Formula & Method & Remark & Static dielectric constant \\
\hline
amorphous Si$_{0.415}$C$_{0.244}$N$_{0.341}$:H (18 at.% H, 2.262 g/cm3) & DFT-r2SCAN & a learned potential made the glass & 6.975 \\
amorphous In–As–Se (9 at.% In, 40 at.% As and 51 at.% Se) & DFT-r2SCAN & a learned potential made the glass & 13.501 \\
amorphous YAlZrHfO$_x$ (Y:Al:Zr:Hf = 35:25:23:17) & DFT-r2SCAN & a learned potential made the glass & 18.163 \\
amorphous Hf80Si15Al5 oxide & DFT-r2SCAN & a learned potential made the glass & 15.504 \\
amorphous Ge13Se73Te14 & DFT-r2SCAN & a learned potential made the glass & 11.587 \\
amorphous Ge–Sb–Te–S (24 at.% Ge, 8 at.% Sb, 18 at.% Te and 50 at.% S) & DFT-r2SCAN & a learned potential made the glass & 10.2 \\
amorphous SiAlBO$_x$ (Si:Al:B = 71:23:6) & DFT-r2SCAN & a learned potential made the glass & 4.445 \\
amorphous SiBPO$_x$ (Si:B:P = 61:21:18) & DFT-r2SCAN & a learned potential made the glass & 3.873 \\
amorphous AlHfZrO$_x$ (Al:Hf:Zr = 61:30:9) & DFT-r2SCAN & a learned potential made the glass & 13.012 \\
amorphous Ge15In13Se72 & DFT-r2SCAN & a learned potential made the glass & 10.908 \\
amorphous As40S35Te25 & DFT-r2SCAN & a learned potential made the glass & 14.118 \\
amorphous SiTiBO$_x$ (Si:Ti:B = 74:15:11) & DFT-r2SCAN & a learned potential made the glass & 4.736 \\
amorphous SiMgGeO$_x$ (Si:Mg:Ge = 78:14:8) & DFT-r2SCAN & a learned potential made the glass & 4.826 \\
amorphous SiMgAlO$_x$ (Si:Mg:Al = 50:34:16) & DFT-r2SCAN & a learned potential made the glass & 6.26 \\
amorphous Ti57La28Bi9Pb6 oxide & DFT-r2SCAN & a learned potential made the glass & 25.827 \\
amorphous BPSiO$_x$ (B:P:Si = 43:29:28) & DFT-r2SCAN & a learned potential made the glass & 4.096 \\
amorphous Ge–Se–S (27 at.% Ge, 14 at.% Se and 59 at.% S) & DFT-r2SCAN & a learned potential made the glass & 6.553 \\
amorphous aluminum yttrium oxide (Al$_{0.8}$Y$_{0.2}$O$_{1.5}$) & DFT-r2SCAN & a learned potential made the glass & 9.717 \\
amorphous Si89B11 oxynitride with 87% N & DFT-r2SCAN & a learned potential made the glass & 7.378 \\
amorphous Ga59Sn41 oxide & DFT-r2SCAN & a learned potential made the glass & 13.514 \\
amorphous C53B28Si19 at 2.455 g/cm³ & DFT-r2SCAN & a learned potential made the glass & 12.225 \\
amorphous Si43Se57 & DFT-r2SCAN & a learned potential made the glass & 6.524 \\
amorphous zinc tin oxide (Zn$_{0.59}$Sn$_{0.41}$O$_{1.41}$) & DFT-r2SCAN & a learned potential made the glass & 14.648 \\
amorphous SiAlBO$_x$ (Si:Al:B = 61:33:6) & DFT-r2SCAN & a learned potential made the glass & 4.702 \\
amorphous SiAlMgO$_x$ (Si:Al:Mg = 55:34:11) & DFT-r2SCAN & a learned potential made the glass & 5.641 \\
amorphous Ge–As–Sb–S (14 at.% Ge, 23 at.% As, 23 at.% Sb and 40 at.% S) & DFT-r2SCAN & a learned potential made the glass & 14.3 \\
amorphous Hf-Al-O-N (cation ratio Hf:Al = 58:42, N/(N+O) = 0.07) & DFT-r2SCAN & a learned potential made the glass & 14.894 \\